Computed values

When Sc5ZrRu6 (space group Immm) is calculated with r2SCAN, the G is 65.3 GPa, the E is 172 GPa, the Poisson ratio is 0.32, the density is 7.77 g/cm3, the bulk modulus of elasticity is 159 GPa and the universal anisotropy is 0.56.
We ran r2SCAN on Ni1 Pt2 Sc1 (space group No. 139) and found that its real relative permittivity (n² − k²) at 633 nm is 4.8 and its dielectric loss factor ε″ at 633 nm wavelength is 23.